Computed values

1. LuBi(BO3)2 (#148), interstitial H atom (H_i): HSE transition level above valence band (+1/-1) 3.18 eV, transition level below conduction band (+1/-1) 2.07 eV
2. La2OS2 (#36): HSE calculated band gap 3.08 eV